First-principles data

At the a learned potential, harmonic, on a structure that the potential relaxed and DFT didn't level, AlVO4 (C2/m) shows an upper edge divided by lower edge of the lowest-frequency gap in the phonon spectrum computed with a machine-learning force field (1 without a gap) of 1, a vibrational zero-point energy calculated with a machine learning force field of 86.0 meV/atom and a vibrational entropy at 298 K from a machine-learning potential of 82.2 J/(mol K). At the a learned potential, harmonic, on a structure that the potential relaxed and DFT didn't level, PbBi6O4(PO4)4 (P-1) shows an upper edge divided by lower edge of the lowest-frequency gap in the phonon spectrum computed with a machine-learning force field (1 without a gap) of 1.52, a vibrational zero-point energy calculated with a machine learning force field of 74.9 meV/atom and a vibrational entropy at 298 K from a machine-learning potential of 704 J/(mol K). According to a learned potential, harmonic, on a structure that the potential relaxed and DFT didn't, Ru2O5 (C2/c) has an upper edge divided by lower edge of the lowest-frequency gap in the phonon spectrum computed with a machine-learning force field (1 without a gap) of 1.04, a vibrational zero-point energy calculated with a machine learning force field of 75.1 meV/atom and a vibrational entropy at 298 K from a machine-learning potential of 107.8 J/(mol K). At the PET-OMat, harmonic, on a structure that the potential relaxed and DFT didn't level, BaLaSbO5 (P21/c) shows an upper edge divided by lower edge of the lowest-frequency gap in the phonon spectrum computed with a machine-learning force field (1 without a gap) of 1.08, a vibrational zero-point energy calculated with a machine learning force field of 54.0 meV/atom and a vibrational entropy at 298 K from a machine-learning potential of 200.8 J/(mol K). According to a learned potential, harmonic, on a structure that the potential relaxed and DFT didn't, NaMnVO4 (R-3) has an upper edge divided by lower edge of the lowest-frequency gap in the phonon spectrum computed with a machine-learning force field (1 without a gap) of 1.04, a vibrational zero-point energy calculated with a machine learning force field of 64.2 meV/atom and a vibrational entropy at 298 K from a machine-learning potential of 157.5 J/(mol K). At the PET-OMat, harmonic, on a structure that the potential relaxed and DFT didn't level, Cr2SnSe5 (Cmc21) shows an upper edge divided by lower edge of the lowest-frequency gap in the phonon spectrum computed with a machine-learning force field (1 without a gap) of 1, a vibrational zero-point energy calculated with a machine learning force field of 27.4 meV/atom and a vibrational entropy at 298 K from a machine-learning potential of 294.4 J/(mol K). According to a learned potential, harmonic, on a structure that the potential relaxed and DFT didn't, Gd2SnGeO7 (Imma) has an upper edge divided by lower edge of the lowest-frequency gap in the phonon spectrum computed with a machine-learning force field (1 without a gap) of 1, a vibrational zero-point energy calculated with a machine learning force field of 67.3 meV/atom and a vibrational entropy at 298 K from a machine-learning potential of 212 J/(mol K). At the a learned potential, harmonic, on a structure that the potential relaxed and DFT didn't level, Bi4Ta2O11 (P-1) shows an upper edge divided by lower edge of the lowest-frequency gap in the phonon spectrum computed with a machine-learning force field (1 without a gap) of 1, a vibrational zero-point energy calculated with a machine learning force field of 55.5 meV/atom and a vibrational entropy at 298 K from a machine-learning potential of 437 J/(mol K). Experimentally, Bi4Ta2O11 (phase not stated) has a standard entropy of 449.6 J/(mol K) (298.15 K, low-temperature heat capacity). According to PET-MAD, harmonic, on a structure that the potential relaxed and DFT didn't, AuGeNbO5 (P3) has an upper edge divided by lower edge of the lowest-frequency gap in the phonon spectrum computed with a machine-learning force field (1 without a gap) of 1.01, a vibrational zero-point energy calculated with a machine learning force field of 66.5 meV/atom and a vibrational entropy at 298 K from a machine-learning potential of 160.0 J/(mol K). At the PET-OMat, harmonic, on a structure that the potential relaxed and DFT didn't level, TiWSn2 (P-3m1) shows an upper edge divided by lower edge of the lowest-frequency gap in the phonon spectrum computed with a machine-learning force field (1 without a gap) of 1, a vibrational zero-point energy calculated with a machine learning force field of 27.3 meV/atom and a vibrational entropy at 298 K from a machine-learning potential of 153.2 J/(mol K). At the PET-MAD, harmonic, on a structure that the potential relaxed and DFT didn't level, Y2TaPdS6 (P21/c) shows an upper edge divided by lower edge of the lowest-frequency gap in the phonon spectrum computed with a machine-learning force field (1 without a gap) of 1.12, a vibrational zero-point energy calculated with a machine learning force field of 35.2 meV/atom and a vibrational entropy at 298 K from a machine-learning potential of 323 J/(mol K). At the a learned potential, harmonic, on a structure that the potential relaxed and DFT didn't level, LiNb3 (Cmme) shows an upper edge divided by lower edge of the lowest-frequency gap in the phonon spectrum computed with a machine-learning force field (1 without a gap) of 1, a vibrational zero-point energy calculated with a machine learning force field of 31.9 meV/atom and a vibrational entropy at 298 K from a machine-learning potential of 132.4 J/(mol K). According to a learned potential, harmonic, on a structure that the potential relaxed and DFT didn't, Sc2TiRe2GeB2 (I4cm) (element: Ge) has an upper edge divided by lower edge of the lowest-frequency gap in the phonon spectrum computed with a machine-learning force field (1 without a gap) of 1.13, a vibrational zero-point energy calculated with a machine learning force field of 52.8 meV/atom, a vibrational entropy at 298 K from a machine-learning potential of 188.0 J/(mol K), a Ge-projected average phonon frequency ⟨ω⟩ (ML potential) of 212 cm^-1 and a MLIP-predicted per-axis RMS thermal displacement of Ge atoms at 298 K of 0.060 angstrom. At the PET-MAD, harmonic, on a structure that the potential relaxed and DFT didn't level, InGe3N5 (Pm) shows an upper edge divided by lower edge of the lowest-frequency gap in the phonon spectrum computed with a machine-learning force field (1 without a gap) of 1.05, a vibrational zero-point energy calculated with a machine learning force field of 81.0 meV/atom and a vibrational entropy at 298 K from a machine-learning potential of 150.3 J/(mol K). At the a learned potential, harmonic, on a structure that the potential relaxed and DFT didn't level, Ba3AsP2 (P-62m) shows an upper edge divided by lower edge of the lowest-frequency gap in the phonon spectrum computed with a machine-learning force field (1 without a gap) of 1.04, a vibrational zero-point energy calculated with a machine learning force field of 25.5 meV/atom and a vibrational entropy at 298 K from a machine-learning potential of 238.2 J/(mol K). At the PET-OMat, harmonic, on a structure that the potential relaxed and DFT didn't level, Zr6AlGe (Cm) shows an upper edge divided by lower edge of the lowest-frequency gap in the phonon spectrum computed with a machine-learning force field (1 without a gap) of 1, a vibrational zero-point energy calculated with a machine learning force field of 28.6 meV/atom and a vibrational entropy at 298 K from a machine-learning potential of 279.2 J/(mol K). According to PET-MAD, harmonic, on a structure that the potential relaxed and DFT didn't, SnTaO4 (C2/c) has an upper edge divided by lower edge of the lowest-frequency gap in the phonon spectrum computed with a machine-learning force field (1 without a gap) of 1.05, a vibrational zero-point energy calculated with a machine learning force field of 63.6 meV/atom and a vibrational entropy at 298 K from a machine-learning potential of 128.4 J/(mol K). According to PET-MAD, harmonic, on a structure that the potential relaxed and DFT didn't, Sr3SnOSe4 (Pca21) has an upper edge divided by lower edge of the lowest-frequency gap in the phonon spectrum computed with a machine-learning force field (1 without a gap) of 1.3, a vibrational zero-point energy calculated with a machine learning force field of 28.1 meV/atom and a vibrational entropy at 298 K from a machine-learning potential of 345.6 J/(mol K). According to PET-MAD, harmonic, on a structure that the potential relaxed and DFT didn't, Sc2ZrO5 (Cmcm) has an upper edge divided by lower edge of the lowest-frequency gap in the phonon spectrum computed with a machine-learning force field (1 without a gap) of 1, a vibrational zero-point energy calculated with a machine learning force field of 68.1 meV/atom and a vibrational entropy at 298 K from a machine-learning potential of 138.4 J/(mol K). According to a learned potential, harmonic, on a structure that the potential relaxed and DFT didn't, BF3 (P63/m) has an upper edge divided by lower edge of the lowest-frequency gap in the phonon spectrum computed with a machine-learning force field (1 without a gap) of 3.45, a vibrational zero-point energy calculated with a machine learning force field of 91.7 meV/atom and a vibrational entropy at 298 K from a machine-learning potential of 113.2 J/(mol K). At the a learned potential, harmonic, on a structure that the potential relaxed and DFT didn't level, Ca3P2F4 (Pmm2) shows an upper edge divided by lower edge of the lowest-frequency gap in the phonon spectrum computed with a machine-learning force field (1 without a gap) of 1, a vibrational zero-point energy calculated with a machine learning force field of 47.0 meV/atom and a vibrational entropy at 298 K from a machine-learning potential of 212.4 J/(mol K). According to PET-MAD, harmonic, on a structure that the potential relaxed and DFT didn't, Zn2HfO4 (Pnnm) has an upper edge divided by lower edge of the lowest-frequency gap in the phonon spectrum computed with a machine-learning force field (1 without a gap) of 1, a vibrational zero-point energy calculated with a machine learning force field of 61.9 meV/atom and a vibrational entropy at 298 K from a machine-learning potential of 149.1 J/(mol K). According to a learned potential, harmonic, on a structure that the potential relaxed and DFT didn't, Ba2Gd2Cu2Ti2O11 (Pmc21) has an upper edge divided by lower edge of the lowest-frequency gap in the phonon spectrum computed with a machine-learning force field (1 without a gap) of 1.07, a vibrational zero-point energy calculated with a machine learning force field of 59.1 meV/atom and a vibrational entropy at 298 K from a machine-learning potential of 410 J/(mol K). At the a learned potential, harmonic, on a structure that the potential relaxed and DFT didn't level, Hf5B2CTe2 (R-3m) shows an upper edge divided by lower edge of the lowest-frequency gap in the phonon spectrum computed with a machine-learning force field (1 without a gap) of 2.22, a vibrational zero-point energy calculated with a machine learning force field of 47.1 meV/atom and a vibrational entropy at 298 K from a machine-learning potential of 281 J/(mol K).